Crystal & Space group & Method & Result \\
\hline
monoclinic LaAs₂P₃ & #11 & r²SCAN & cell volume V (Z = 2) 269.8 Å³; volume per atom 22.48 Å³ \\
orthorhombic RuNb₁₁ & #71 & GGA-PBEsol & unit cell volume 408.5 Å³; number of formula units Z 2 \\
orthorhombic ZrO₂ & #60 & rigid-ion Morse (force field) & unit cell volume 151.6 Å³; number of formula units Z 4 \\
tetragonal GaNa₂BS₄ & #82 & r²SCAN & conventional cell volume (Z = 2) 314.1 Å³; volume per atom 19.63 Å³ \\
monoclinic AlGa₃Sb₂As₂ & #8 & GGA-PBE & volume of the conventional unit cell 435.7 Å³; number of atoms in the cell 16; volume per atom 27.23 Å³ \\
L12 AgCu₃ & #221 & HSE & unit cell volume 53.86 Å³; number of formula units Z 1 \\
orthorhombic ZnCuAg & #74 & PET-OMAD-S (machine-learned potential) & unit cell volume (12 atoms) 181.3 Å³; volume per atom 15.11 Å³ \\
tetragonal Lu₂MgO₄ & #139 & r²SCAN+rVV10 & unit cell volume (Z = 2) 159.2 Å³; volume per atom 11.37 Å³ \\
CsGaUBr6 & P-31c & r²SCAN+U & cell volume 802.6 Å³; number of formula units Z 2 \\
Zn2FeScO5 & Pmc21 & r²SCAN+U & unit cell volume 417.2 Å³; number of atoms in the cell 36 \\
orthorhombic GaCuCoAs & #31 & PET-OMat-S (machine-learned potential) & unit cell volume (8 atoms) 113.3 Å³; volume per atom 14.17 Å³ \\
CdSiO3 & Cm & r²SCAN & unit cell volume (Z = 4) 238.4 Å³ \\
orthorhombic GdK₂Cl₅ & #62 & r²SCAN+rVV10 & unit cell volume (Z = 4) 838.7 Å³ \\
monoclinic GeTcO₄ & #14 & r²SCAN & volume of the unit cell 122.8 Å³; number of formula units Z 2; volume per atom 10.23 Å³ \\
trigonal FeLiRb₂F₆ & #164 & AM05 & volume of the unit cell (Z = 1) 159.4 Å³ \\
orthorhombic In₄PtSc & #63 & r²SCAN & cell volume V 535.2 Å³; number of formula units Z 4 \\